Simulation summary

With r2SCAN+rVV10, we obtain for trigonal LaGeBr (space group P-3m1) a cell volume V (6 atoms) of 175.4 Å³. Calculations on Cd2Hg2TeSe3 (space group P3m1) with Stillinger-Weber (force field) yield a cell volume V of 468.9 Å³ and a number of atoms in the cell of 16. Calculations on monoclinic sodium cadmium lead oxide Na2CdPbO4 (space group P2/m) with BEEF-vdW yield a cell volume V (Z = 1) of 111.5 Å³. Calculations on orthorhombic hafnium gallium carbide Hf4GaC2 (space group Cmcm) with r2SCAN yield a cell volume V of 439.3 Å³, a number of atoms in the cell of 28 and a volume per atom of 15.69 Å³. With r2SCAN, we obtain for tetragonal intermetallic MnIr4 (space group I4/m) a cell volume V (10 atoms) of 140.2 Å³ and a volume per atom of 14.02 Å³. Calculations on monoclinic sodium lanthanum aluminum phosphide Na3LaAl2P4 (space group Cm) with r2SCAN yield a cell volume V (Z = 2) of 453.4 Å³. With r2SCAN+SOC, we obtain for galena (PbS) a cell volume V of 210.7 Å³ and a number of atoms in the cell of 8. Calculations on monoclinic beryllium magnesium zinc sulfide Be2Mg5ZnS8 (space group C2) with SG4 yield a cell volume V of 627.8 Å³, a number of formula units Z of 2 and a volume per atom of 19.62 Å³.